formula & space group & case & functional & remark & result \\
\hline
Ca2PN3 & Cmc2_1 & - & r2SCAN meta-GGA & - & formation energy -1.23 eV/atom \\
Rb2Te & Fm-3m & same cell size and shape as Rb2Se & DFT (PBE) & doubtful & hole mass (harmonic mean over directions) 1.869 m_e \\